As4Ca2Pt3Rh [P-4m2] by r²SCAN => colour CIELAB (L*) 75, colour CIELAB (a*) 2, colour CIELAB (b*) 14, colour CIELAB (C*) 14
Mg3Pd2In2 [R-3m] by r²SCAN => plasma frequency 6.30 eV, rms Fermi velocity 10.6 ×10⁵ m/s, resistivity times mean free path 13.7 ×10⁻¹⁶ Ω m², lowest plasma frequency 3.49 eV, highest plasma frequency 7.31 eV, resistivity times mean free path along best axis 10.4 ×10⁻¹⁶ Ω m²
Ca7LaNi4Co4N8 [Pmm2], double counting: fixed, bands: r2scan, kelvin: 600 by r2SCAN+DMFT at 600 K with a fixed double counting => magnetic ions' share of the states at the poorer edge of the gap by DMFT, taken as 0 if there is no gap or a wide band sets it 0.00 %
FeNbSn [F-43m] by r²SCAN => bulk modulus 131 GPa
Ti3Nb2Al2 [R-3m] by HSE => density of states within about 0.2 eV of the Fermi level 0.870 states/eV per atom
GeOs [P213] by MACE-MPA-0 (machine-learned potential) => volume 15.0 Å³/atom
ZnSe0.378Te0.622 [F-43m], randomly mixed alloy by HSE => calculated band gap with spin-orbit coupling 1.90 eV, calculated gap bowing 1.12 eV
Pb6S5 [C2/m] by HSE => lowest optical phonon at the zone centre (negative if imaginary) -61.49 cm⁻¹